Calculated properties

With HSE06+SOC, we obtain for Ba2OP2Sr2 (space group I4/mmm, No. 139) a undoped Seebeck coefficient (a, 600 K) of -258 μV/K, a undoped Seebeck coefficient (a, 900 K) of -276 μV/K, a undoped Seebeck coefficient (c, 600 K) of -351 μV/K and a undoped Seebeck coefficient (c, 900 K) of -268 μV/K.
Calculations on Cu2Se4W (space group P-42m, No. 111) with HSE06+SOC yield a undoped Seebeck coefficient (900 K) of 66 μV/K.
Calculations on BaBi2Zn (space group I4/mmm, No. 139) with r2SCAN+SOC (remark: The undoped crystal's own electrons and holes change the coefficient by 10 μV/K or more up to 10²⁰ per cm³ at 300 K, up to 10²¹ at 600 K and up to 10²¹ at 900 K, and the second set's often at heavier doping and lower temperature too. Those values, of which some even have their sign reversed, hang on the overlap, and on giving electrons and holes the same relaxation time. r2SCAN can close a real gap. HSE06 gives these bands no gap) yield a undoped Seebeck coefficient (300 K) of 31 μV/K, a undoped Seebeck coefficient (600 K) of 1 μV/K and a undoped Seebeck coefficient (900 K) of -19 μV/K.
With r2SCAN+SOC, we obtain for Ag2HgS3SiTe (space group Cm, No. 8) (remark: The undoped crystal's own electrons and holes change the coefficient by 10 μV/K or more up to 10¹⁸ per cm³ at 600 K and up to 10¹⁹ at 900 K, and the second set's often at heavier doping and lower temperature too. Those values, of which some even have their sign reversed, hang on the gap, and on giving electrons and holes the same relaxation time. r2SCAN usually makes a gap too narrow. HSE06 gives these bands a gap of 1.09 eV) a undoped Seebeck coefficient (best conducting, 300 K) of -230 μV/K, a undoped Seebeck coefficient (best conducting, 600 K) of -90 μV/K, a undoped Seebeck coefficient (best conducting, 900 K) of -63 μV/K, a undoped Seebeck coefficient (second, 300 K) of -821 μV/K, a undoped Seebeck coefficient (second, 600 K) of -440 μV/K and a undoped Seebeck coefficient (second, 900 K) of -330 μV/K.
Calculations on BaMg2Pb2 (space group P4/nmm, No. 129) with HSE06+SOC yield a undoped Seebeck coefficient (600 K) of -38 μV/K and a undoped Seebeck coefficient (900 K) of -45 μV/K.
With HSE06+SOC, we obtain for chalcopyrite As2CdSn a undoped Seebeck coefficient (a, 300 K) of -364 μV/K, a undoped Seebeck coefficient (a, 600 K) of -182 μV/K, a undoped Seebeck coefficient (a, 900 K) of -126 μV/K, a undoped Seebeck coefficient (c, 300 K) of -330 μV/K, a undoped Seebeck coefficient (c, 600 K) of -180 μV/K and a undoped Seebeck coefficient (c, 900 K) of -125 μV/K.
With HSE06+SOC, we obtain for Ba3Cu2Mg2Sb4 (space group P-3m1, No. 164) a undoped Seebeck coefficient (300 K) of 491 μV/K, a undoped Seebeck coefficient (600 K) of 192 μV/K and a undoped Seebeck coefficient (900 K) of 98 μV/K.
With r2SCAN+SOC, we obtain for YAuGe (space group P63mc) (remark: The undoped crystal's own electrons and holes change the coefficient by 10 μV/K or more up to 10²⁰ per cm³ at 300 K, up to 10²⁰ at 600 K and up to 10²⁰ at 900 K, and the second set's often at heavier doping and lower temperature too. Those values, of which some even have their sign reversed, hang on the overlap, and on giving electrons and holes the same relaxation time. r2SCAN can close a real gap. HSE06 gives these bands no gap) a undoped Seebeck coefficient (300 K) of -28 μV/K, a undoped Seebeck coefficient (600 K) of -17 μV/K and a undoped Seebeck coefficient (900 K) of -5 μV/K.
With r2SCAN+SOC, we obtain for monoclinic InSe a undoped Seebeck coefficient (600 K) of -190 μV/K and a undoped Seebeck coefficient (900 K) of -186 μV/K.
With r2SCAN+SOC, we obtain for ordered Hg0.5Cd0.5Te (space group Cm, No. 8) (remark: The undoped crystal's own electrons and holes change the coefficient by 10 μV/K or more up to 10¹⁸ per cm³ at 300 K, up to 10¹⁹ at 600 K and up to 10¹⁹ at 900 K, and the second set's often at heavier doping and lower temperature too. Those values, of which some even have their sign reversed, hang on the gap, and on giving electrons and holes the same relaxation time. r2SCAN usually makes a gap too narrow. HSE06 gives these bands a gap of 0.46 eV) a undoped Seebeck coefficient (300 K) of -142 μV/K, a undoped Seebeck coefficient (600 K) of -97 μV/K and a undoped Seebeck coefficient (900 K) of -82 μV/K.
Calculations on Ga3PTe3 (space group Cm, No. 8) with r2SCAN+SOC (remark: The undoped crystal's own electrons and holes change the coefficient by 10 μV/K or more up to 10¹⁹ per cm³ at 300 K, up to 10²⁰ at 600 K and up to 10²⁰ at 900 K, and the second set's often at heavier doping and lower temperature too. Those values, of which some even have their sign reversed, hang on the gap, and on giving electrons and holes the same relaxation time. r2SCAN usually makes a gap too narrow. HSE06 gives these bands a gap of 0.38 eV) yield a undoped Seebeck coefficient (best conducting, 300 K) of 64 μV/K, a undoped Seebeck coefficient (best conducting, 600 K) of 64 μV/K, a undoped Seebeck coefficient (best conducting, 900 K) of 48 μV/K, a undoped Seebeck coefficient (second, 300 K) of -150 μV/K, a undoped Seebeck coefficient (second, 600 K) of -186 μV/K and a undoped Seebeck coefficient (second, 900 K) of -195 μV/K.
Calculations on CaCd2P2 (space group P-3m1) with HSE06+SOC yield a undoped Seebeck coefficient (900 K) of -411 μV/K.
With HSE06+SOC, we obtain for BaFSbSe2 (space group P-1, No. 2) a undoped Seebeck coefficient (900 K) of -832 μV/K.
With r2SCAN+SOC, we obtain for In4N12P6S (space group Cm, No. 8) (remark: The undoped crystal's own electrons and holes change the coefficient by 10 μV/K or more up to 10¹⁹ per cm³ at 900 K, and the second set's often at heavier doping and lower temperature too. Those values hang on the gap, and on giving electrons and holes the same relaxation time. r2SCAN usually makes a gap too narrow. HSE06 gives these bands a gap of 1.52 eV) a undoped Seebeck coefficient (best conducting, 600 K) of -31 μV/K, a undoped Seebeck coefficient (best conducting, 900 K) of -8 μV/K, a undoped Seebeck coefficient (second, 600 K) of 109 μV/K, a undoped Seebeck coefficient (second, 900 K) of 74 μV/K, a undoped Seebeck coefficient (third, 600 K) of -516 μV/K and a undoped Seebeck coefficient (third, 900 K) of -396 μV/K.
Calculations on AgCuHgSnS4 (space group I-4) with HSE06+SOC yield a undoped Seebeck coefficient (600 K) of -415 μV/K and a undoped Seebeck coefficient (900 K) of -259 μV/K.
Calculations on Cd2HgS3 (space group Cmc21, No. 36) with HSE06+SOC yield a undoped Seebeck coefficient (900 K) of -656 μV/K.
Calculations on InAsS (space group P21/m) with r2SCAN+SOC (remark: The undoped crystal's own electrons and holes change the coefficient by 10 μV/K or more up to 10²⁰ per cm³ at 300 K, up to 10²⁰ at 600 K and up to 10²⁰ at 900 K, and the second set's often at heavier doping and lower temperature too. Those values, of which some even have their sign reversed, hang on the overlap, and on giving electrons and holes the same relaxation time. r2SCAN can close a real gap. HSE06 gives these bands no gap) yield a undoped Seebeck coefficient (best conducting, 900 K) of 57 μV/K, a undoped Seebeck coefficient (second, 600 K) of -147 μV/K and a undoped Seebeck coefficient (second, 900 K) of -176 μV/K.
With r2SCAN+SOC, we obtain for Ca6Ge2O (space group Fm-3m) (remark: The undoped crystal's own electrons and holes change the coefficient by 10 μV/K or more up to 10¹⁹ per cm³ at 600 K and up to 10²⁰ at 900 K, and the second set's often at heavier doping and lower temperature too. Those values, of which some even have their sign reversed, hang on the gap, and on giving electrons and holes the same relaxation time. r2SCAN usually makes a gap too narrow. HSE06 gives these bands a gap of 0.79 eV) a undoped Seebeck coefficient (300 K) of -717 μV/K, a undoped Seebeck coefficient (600 K) of -377 μV/K and a undoped Seebeck coefficient (900 K) of -264 μV/K.
With r2SCAN+SOC, we obtain for GeAs2Te4 (space group R-3m) (remark: The undoped crystal's own electrons and holes change the coefficient by 10 μV/K or more up to 10¹⁸ per cm³ at 300 K, up to 10¹⁹ at 600 K and up to 10²⁰ at 900 K, and the second set's often at heavier doping and lower temperature too. Those values, of which some even have their sign reversed, hang on the gap, and on giving electrons and holes the same relaxation time. r2SCAN usually makes a gap too narrow. HSE06 gives these bands a gap of 0.31 eV) a undoped Seebeck coefficient (c, 300 K) of 230 μV/K and a undoped Seebeck coefficient (c, 600 K) of 148 μV/K.
Calculations on AuGeP (space group C2, No. 5) with r2SCAN+SOC (remark: The undoped crystal's own electrons and holes change the coefficient by 10 μV/K or more up to 10¹⁸ per cm³ at 600 K and up to 10¹⁹ at 900 K, and the second set's often at heavier doping and lower temperature too. Those values hang on the gap, and on giving electrons and holes the same relaxation time. r2SCAN usually makes a gap too narrow. HSE06 gives these bands a gap of 0.57 eV) yield a undoped Seebeck coefficient (300 K) of 63 μV/K, a undoped Seebeck coefficient (600 K) of 57 μV/K and a undoped Seebeck coefficient (900 K) of 51 μV/K.
Calculations on BiInSe3 (space group R3m) with HSE06+SOC yield a undoped Seebeck coefficient (900 K) of -58 μV/K.
With r2SCAN+SOC, we obtain for orthorhombic SbZn (space group Pbca, No. 61) (remark: The undoped crystal's own electrons and holes change the coefficient by 10 μV/K or more up to 10¹⁹ per cm³ at 600 K and up to 10¹⁹ at 900 K, and the second set's often at heavier doping and lower temperature too. Those values, of which some even have their sign reversed, hang on the gap, and on giving electrons and holes the same relaxation time. r2SCAN usually makes a gap too narrow. HSE06 gives these bands a gap of 0.57 eV) a undoped Seebeck coefficient (a, 300 K) of -142 μV/K, a undoped Seebeck coefficient (a, 600 K) of -93 μV/K, a undoped Seebeck coefficient (a, 900 K) of -78 μV/K, a undoped Seebeck coefficient (b, 300 K) of -452 μV/K, a undoped Seebeck coefficient (b, 600 K) of -292 μV/K and a undoped Seebeck coefficient (b, 900 K) of -229 μV/K.
Calculations on AsAu2P2 (space group C2/m, No. 12) with r2SCAN+SOC (remark: The undoped crystal's own electrons and holes change the coefficient by 10 μV/K or more up to 10²⁰ per cm³ at 300 K, up to 10²⁰ at 600 K and up to 10²⁰ at 900 K, and the second set's often at heavier doping and lower temperature too. Those values, of which some even have their sign reversed, hang on the overlap, and on giving electrons and holes the same relaxation time. r2SCAN can close a real gap. HSE06 gives these bands no gap) yield a undoped Seebeck coefficient (third, 300 K) of 9 μV/K, a undoped Seebeck coefficient (third, 600 K) of -17 μV/K and a undoped Seebeck coefficient (third, 900 K) of -61 μV/K.
Calculations on Ca2MgNSb (space group P4/mmm, No. 123) with HSE06+SOC yield a undoped Seebeck coefficient (a, 300 K) of -91 μV/K, a undoped Seebeck coefficient (a, 600 K) of -95 μV/K, a undoped Seebeck coefficient (a, 900 K) of -92 μV/K, a undoped Seebeck coefficient (c, 300 K) of 194 μV/K, a undoped Seebeck coefficient (c, 600 K) of 161 μV/K and a undoped Seebeck coefficient (c, 900 K) of 142 μV/K.